{"formula": "BaCs2Cl4", "sg": "I4/mmm, No. 139", "xc": "PET-OMat-S (machine-learned potential)", "lowest Γ-point phonon frequency excluding acoustic modes (imaginary reported as negative) [1/cm]": -40.45}
{"formula": "Ti3GeN", "sg": "Cmcm, No. 63", "xc": "r2SCAN", "net spin moment [μB per atom]": 0.0}